Computed values

Compound	Space group	Theory	Result
rhombohedral Au2SnTe2	R-3m	r²SCAN+rVV10	energy above hull (E_hull) 125 meV per atom; E_coh 3.25 eV per atom; total DOS at the Fermi energy 0.03 per eV per atom; unenhanced Sommerfeld coefficient γ 0.40 mJ/(mol K²); ρ_calc 9.50 g/cc; formation energy per atom including spin-orbit coupling -0.017 eV per atom
monoclinic Ag3YZn	P21/m	r2SCAN	energy above hull (E_hull) 47 meV per atom; E_coh 3.07 eV per atom; total DOS at the Fermi energy 0.36 per eV per atom; unenhanced Sommerfeld coefficient γ 4.25 mJ/(mol K²); ρ_calc 8.18 g/cc
rhombohedral Ca2Rh2Zn15	R-3m	r2SCAN	energy above hull (E_hull) 41 meV per atom; E_coh 2.23 eV per atom; total DOS at the Fermi energy 0.39 per eV per atom; unenhanced Sommerfeld coefficient γ 17.3 mJ/(mol K²); ρ_calc 7.09 g/cc
tetragonal Au4Sc5Ti	P4/mmm	r2SCAN	energy above hull (E_hull) 76 meV per atom; E_coh 4.51 eV per atom; total DOS at the Fermi energy 0.68 per eV per atom; unenhanced Sommerfeld coefficient γ 16.0 mJ/(mol K²); ρ_calc 8.91 g/cc; formation energy per atom including spin-orbit coupling -0.689 eV per atom